Simulation summary

DFT-PBEsol run on YbMnSb₂ (space group No. 129), ↑↓↑↓ spin order (remark: doubtful) finished: E − E(FM start) = -25.16 meV per Mn atom